Simulation summary

| crystal | symmetry | functional | result |
|---|---|---|---|
| iron trigallide | P42/mnm, #136 | r2SCAN meta-GGA | in-plane (ab) hole effective mass 2.7 m₀; effective mass of holes in the c direction 0.94 m₀ |
| titanium tin oxide Ti7Sn3O20 | Cmmm, #65 | r2SCAN meta-GGA | m_h* along a 1.6 m₀; effective mass of holes in the b direction 1.6 m₀; effective mass of holes in the c direction 3.7 m₀ |
| AsInSSe3 | P1, #1 | r²SCAN+rVV10 | hole mass 10° off [011] 0.44 m₀; hole mass 19° off [110] 1.1 m₀; hole mass 7° off [1−11] 2.3 m₀ |
| PbMn5Br12 | C2/m | r²SCAN+U+rVV10 | m_h at 2° to [100] 2.3 m₀; effective mass of holes in the b direction 2.3 m₀; m_h* (2° from c*) 16 m₀ |
| TlAg(CO3)2 | R-3 | r2SCAN meta-GGA | in-plane (ab) hole effective mass 6.6 m₀; effective mass of holes in the c direction 5.7 m₀ |
| C14H18Ag2I4N2 | P-1, #2 | r²SCAN+rVV10 | hole effective mass at 8° from the normal to the ac plane 1.2 m₀; m_h at 8° to [100] 3.3 m₀ |
| lithium strontium osmium nitride Li3SrOsN3 | R-3, #148 | r2SCAN meta-GGA | in-plane (ab) hole effective mass 2.6 m₀; effective mass of holes in the c direction 3.4 m₀ |
| vanadium molybdenum oxide V3MoO6 | R3, #146 | r²SCAN+U | in-plane (ab) hole effective mass 3.0 m₀; effective mass of holes in the c direction 4.1 m₀ |
| terbium protactinium molybdenum oxide TbPaMoO6 | P42nm, #102 | r2SCAN meta-GGA | in-plane (ab) hole effective mass 12 m₀; effective mass of holes in the c direction 10 m₀ |
| manganese gold protactinium oxide MnAuPaO6 | P42nm, #102 | r²SCAN+U | in-plane (ab) hole effective mass 0.92 m₀ |
| strontium tin fluoride SrSnF6 | P312, #149 | r2SCAN meta-GGA | effective mass of holes in the c direction 42 m₀ |
| K2Dy2PaS6 | C2/m | r²SCAN+rVV10 | m_h at 4° to [100] 26 m₀; effective mass of holes in the b direction 44 m₀ |